Q: What does DFT-r2SCAN give for the P 2p core level of Mg2SnSiP4 in I-4 (reference: CoP, in space group 62)?
A: The BE relative to the VBM is 127.28 eV, the XPS chemical shift is -2.22 eV, the initial-state core-level shift is -2.82 eV and the screening contribution to the core-level shift is 0.59 eV.